{"formula": "PtCuAg2", "sg": "R3m", "xc": "r2SCAN", "incompressibility [GPa]": 150}
{"formula": "ScV4C4H", "sg": "I4/m", "xc": "r2SCAN", "incompressibility [GPa]": 226}
{"formula": "Ti2CS MAX phase", "lab value": "bulk modulus 145 GPa (sound velocities)", "xc": "r2SCAN+rVV10", "incompressibility [GPa]": 193}
{"formula": "RbBi3O5", "sg": "P2_1/c", "xc": "r2SCAN", "incompressibility [GPa]": 21}
{"formula": "Bi2CuF12", "sg": "P-1", "xc": "r2SCAN+rVV10", "incompressibility [GPa]": 29}
{"formula": "Nb2Ni3Se8", "sg": "Pbam", "xc": "r2SCAN", "incompressibility [GPa]": 32}
{"formula": "Ca6Ge2N", "sg": "Fm-3m", "xc": "r2SCAN", "incompressibility [GPa]": 42}
{"formula": "RbNaO", "sg": "P4/nmm", "xc": "r2SCAN", "incompressibility [GPa]": 40}
{"formula": "TiCu3", "sg": "Pm-3m", "xc": "MACE-MPA-0 (machine-learned potential)", "incompressibility [GPa]": 112}
{"formula": "Heusler Pd2MnSn", "xc": "r2SCAN", "incompressibility [GPa]": 141}
{"formula": "ZrNb2CN2", "sg": "I4/mmm", "xc": "PBEsol", "incompressibility [GPa]": 294}
{"formula": "Ta5Rh4Pt", "sg": "P4/mmm", "xc": "r2SCAN", "incompressibility [GPa]": 258}